Simulation summary

wurtzite-stannite CZSiS, Vac$_{Si}$ defect by r²SCAN with HSE06 band edges (remark: further charges may be stable) → E(2-/3-) - E$_{VBM}$ 1.98 eV, E$_{CBM}$ - E(2-/3-) 0.69 eV